First-principles data

Calculations on Ca2Ge (Fm-3m) with r²SCAN yield a theoretical density of 2.75 g/cc, a decomposition energy ΔEd (compound minus competing phases) of -75 meV atom⁻¹ and an atomisation energy per atom of 3.41 eV per atom. Calculations on Tb4Co7Ge6 (Im-3m) with GGA-PBE yield a theoretical density of 9.11 g/cc and a density of states at the Fermi level of 0.74 per eV per atom. Calculations on Mn2TiO6 (Pm) with r²SCAN+rVV10 yield a theoretical density of 4.69 g/cc, a decomposition energy ΔEd (compound minus competing phases) of 34 meV atom⁻¹ and an atomisation energy per atom of 5.69 eV per atom. Calculations on NdThRu3Si3 (P4/nmm) with r²SCAN yield a theoretical density of 8.60 g/cc, a decomposition energy ΔEd (compound minus competing phases) of -1 meV atom⁻¹ and a density of states at the Fermi level of 0.50 per eV per atom. With GGA-PBE, we obtain for ScMnPd6 (Fm-3m) a theoretical density of 9.86 g/cc, a decomposition energy ΔEd (compound minus competing phases) of 12 meV atom⁻¹, an atomisation energy per atom of 4.31 eV per atom and a density of states at the Fermi level of 0.78 per eV per atom. With r²SCAN+rVV10, we obtain for Tl4CaO3 (P3m1) a theoretical density of 9.26 g/cc and an atomisation energy per atom of 3.85 eV per atom. Calculations on barium tellurite (P2_1/m) with r²SCAN+rVV10 yield a theoretical density of 5.67 g/cc, a decomposition energy ΔEd (compound minus competing phases) of -23 meV atom⁻¹ and an atomisation energy per atom of 4.81 eV per atom. With r²SCAN+rVV10, we obtain for CeN2H2 (P-3m1) (treated as non-magnetic) a theoretical density of 4.72 g/cc and an atomisation energy per atom of 4.59 eV per atom. Calculations on Sc2Hf (Cmcm) with r²SCAN yield a theoretical density of 6.28 g/cc, a decomposition energy ΔEd (compound minus competing phases) of 43 meV atom⁻¹, an atomisation energy per atom of 4.77 eV per atom and a density of states at the Fermi level of 1.24 per eV per atom. Calculations on FeSnF7 (Cmc2_1) with GGA-PBE yield a theoretical density of 3.51 g/cc, a decomposition energy ΔEd (compound minus competing phases) of 32 meV atom⁻¹ and an atomisation energy per atom of 4.05 eV per atom. Calculations on elemental tin (R-3m) (treated as non-magnetic) with r²SCAN yield a theoretical density of 4.79 g/cc, an atomisation energy per atom of 3.10 eV per atom and a density of states at the Fermi level of 0.00 per eV per atom. Experiment gives Sn (I41/amd) a cohesive energy of 302.1 kJ/mol (atomization enthalpy at 298 K). Experiment gives Sn (white tin (tetragonal), I41/amd) a density of 7.31 g/cm³. Calculations on BaBiF6 (C2) with r²SCAN+rVV10 yield a theoretical density of 6.60 g/cc, a decomposition energy ΔEd (compound minus competing phases) of 44 meV atom⁻¹ and an atomisation energy per atom of 4.32 eV per atom.